compound, symmetry, theory, energy of formation [eV/atom]
BaRh2GeP, I4mm, r2SCAN, -0.99
Mo5P3, P2_1/m, r²SCAN+rVV10, -0.52